Compound	Space group	Functional	Remark	Result
CdGaPS	P3m1, No. 156	r²SCAN	-	volume of the conventional unit cell (Z = 1) 89.96 Å³
Cu2ZnSnS2Te2	Fmm2, No. 42	r²SCAN	-	volume of the conventional unit cell 768.5 Å³; number of formula units Z 4
CuGeBiSe	R3m, No. 160	PBEsol	-	volume of the conventional unit cell (hexagonal axes, 12 atoms) 301.9 Å³
Nb3CrC3	R3m, No. 160	PET-MAD-S 1.6 (machine-learned potential)	-	volume of the conventional unit cell (hexagonal axes) 243.7 Å³; number of formula units Z 3; volume per atom 11.60 Å³
Ba3WO6	Fm-3m	HSEsol	-	volume of the conventional unit cell (Z = 4) 672.0 Å³; volume per atom 16.80 Å³
TbCrO4	I4122, No. 98	r²SCAN+U	-	volume of the conventional unit cell 318.7 Å³; number of atoms in the cell 24
AcTcGe	P4/nmm, No. 129	r²SCAN+rVV10	-	volume of the conventional unit cell (6 atoms) 142.7 Å³
zircon-type YAsO4	-	r²SCAN	-	volume of the conventional unit cell (Z = 4) 314.9 Å³
karrooite (MgTi2O5)	Cmcm, No. 63	r²SCAN+rVV10	-	volume of the conventional unit cell (32 atoms) 360.8 Å³; volume per atom 11.28 Å³
TiMoFe4	F-43m	r²SCAN	-	volume of the conventional unit cell 314.6 Å³; number of formula units Z 4
Ru	Fm-3m	MACE-MPA-0 (machine-learned potential)	-	volume of the conventional unit cell 56.14 Å³; number of atoms in the cell 4
Ta2S5	I4/mmm, No. 139	MACE-MPA-0 (machine-learned potential)	-	volume of the conventional unit cell (14 atoms) 483.9 Å³
SnSi3Ge4	Pm, No. 6	PET-OMat-S (machine-learned potential)	-	volume of the conventional unit cell 190.6 Å³; number of formula units Z 1
AsOF	Pnma, No. 62	r²SCAN+D3(BJ)	-	volume of the conventional unit cell 169.7 Å³; number of atoms in the cell 12
Y2HgSe4	Fd-3m, No. 227	r²SCAN+rVV10	-	volume of the conventional unit cell (56 atoms) 1603 Å³; volume per atom 28.62 Å³
LaSi2NbO8	I-4, No. 82	PBEsol	-	volume of the conventional unit cell (24 atoms) 253.8 Å³
Ti3Re4Si	Pmmm	r²SCAN	-	volume of the conventional unit cell 116.3 Å³; number of formula units Z 1
BaPt6Ga12	R-3m	r²SCAN	-	volume of the conventional unit cell (hexagonal axes, Z = 3) 998.1 Å³
V3NiN	Pm-3m, No. 221	BEEF-vdW	-	volume of the conventional unit cell 58.55 Å³; number of atoms in the cell 5; volume per atom 11.71 Å³
MoRhAl	I4mm, No. 107	PET-OMat-S (machine-learned potential)	-	volume of the conventional unit cell (6 atoms) 86.70 Å³
ScZr7Co16In8	Fm-3m	r²SCAN	-	volume of the conventional unit cell (128 atoms) 1994 Å³
GeSn2C3	C2/m, No. 12	PBEsol	-	volume of the conventional unit cell (24 atoms) 356.3 Å³
MgAgCl3	P-31m, No. 162	PET-OMat-S (machine-learned potential)	-	volume of the conventional unit cell (Z = 2) 252.0 Å³
CaZn2CoTe4	Pmn21, No. 31	r²SCAN	-	volume of the conventional unit cell (Z = 2) 506.6 Å³; volume per atom 31.66 Å³
LiInO2	I41/amd, No. 141	LDA	-	volume of the conventional unit cell (Z = 4) 168.5 Å³
Cs2InAlCl6	Fm-3m, No. 225	PBEsol	-	volume of the conventional unit cell 1190 Å³; number of formula units Z 4
TaNbN2	P3m1, No. 156	PBE	-	volume of the conventional unit cell 158.2 Å³; number of formula units Z 3
RuSn	Pm-3m, No. 221	r²SCAN-L	-	volume of the conventional unit cell 33.69 Å³; number of atoms in the cell 2
Ti3Ta	Pmmn, No. 59	PET-OMAD-S (machine-learned potential)	doubtful: it relaxed to a cell whose proportions differ from the given one's by over 8%	volume of the conventional unit cell (8 atoms) 135.7 Å³; volume per atom 16.96 Å³
BaZrInSi2	Cmmm	PBE	-	volume of the conventional unit cell (20 atoms) 495.0 Å³
sinoite (Si2ON2)	-	PBEsol	-	volume of the conventional unit cell (Z = 4) 239.4 Å³; volume per atom 11.97 Å³
TaVCo6	P-6m2, No. 187	r²SCAN	-	volume of the conventional unit cell (Z = 1) 89.07 Å³